Calculations on tetragonal Cd2TeSe (P-4m2) with PET-OMat-S+D3(BJ) (machine-learned potential) yield a cell volume of 126.5 Å³ and a number of formula units Z of 1.
With SevenNet-0 (machine-learned potential), we obtain for rhombohedral NaCrSe2 (R-3m) a cell volume (hexagonal axes, Z = 3) of 253.1 Å³.
Calculations on Na4InRh3Se8 (R-3m) with HSE06 yield a cell volume (hexagonal axes) of 1020 Å³ and a number of atoms in the cell of 48.
With r2SCAN, we obtain for cubic MnPd2Zn (Fm-3m) a cell volume (16 atoms) of 233.0 Å³.
With PBEsol, we obtain for trigonal TaNbC (P3m1) a cell volume (3 atoms) of 41.09 Å³.
Calculations on rhombohedral Rb2ZnGeCl6 (R-3) with r2SCAN+rVV10 yield a cell volume (hexagonal axes, Z = 3) of 772.5 Å³.
Calculations on Zn2Ti3Se2S6 (P43212) with r2SCAN+rVV10 yield a cell volume of 1065 Å³, a number of atoms in the cell of 52 and a volume per atom of 20.48 Å³.
Calculations on rhombohedral Y3N2 (R-3m) with r2SCAN+rVV10 yield a cell volume (hexagonal axes) of 275.4 Å³, a number of formula units Z of 3 and a volume per atom of 18.36 Å³.
Calculations on tetragonal ordered Sn0.25Si0.75 (P-4m2) with HSE12 yield a cell volume of 92.53 Å³, a number of atoms in the cell of 4 and a volume per atom of 23.13 Å³.
Calculations on tetragonal BaPtGe3 (I4mm) with r2SCAN yield a cell volume (Z = 2) of 216.4 Å³.
Calculations on cubic Cd6Si2NF (Fm-3m) with PBEsol+U yield a cell volume of 764.8 Å³ and a number of atoms in the cell of 40.
Calculations on NbAuIn (P63/mmc) with r2SCAN yield a cell volume of 112.5 Å³ and a number of atoms in the cell of 6.